Compound	Space group	Method	Result
Hg1 Se2 Te1 Zn2	Imm2	HISS	unit cell volume (Z = 2) 317.3 Å³; volume per atom 26.45 Å³
tetragonal palladium monosulfide	-	MACE-MPA-0 (a learned potential that was trained on PBE), at its own relaxed structure and not DFT's	unit cell volume (16 atoms) 288.0 Å³; volume per atom 18.00 Å³
Ag6 Au3 Ni2 Rh1	Cmmm	PET-OMat-S (machine-learned potential)	unit cell volume 391.7 Å³; number of atoms in the cell 24
TaFePt2	I4/mmm	DFT-r2SCAN	unit cell volume (8 atoms) 119.0 Å³
Al3 As6 Ga4 P1	R3m	SevenNet-0 (machine-learned potential)	unit cell volume (hexagonal axes) 974.5 Å³; number of formula units Z 3
C1 Fe1 Ge2 Mn1 Sc2	Cm	PET-OMat-S (machine-learned potential)	unit cell volume 205.1 Å³; number of atoms in the cell 14
SrPbTi2O6	I-42m	DFT-r2SCAN	unit cell volume (Z = 2) 241.1 Å³; volume per atom 12.05 Å³
Cu1 Ir2 Mn1	P4/nmm	DFT-r2SCAN	unit cell volume (Z = 2) 105.6 Å³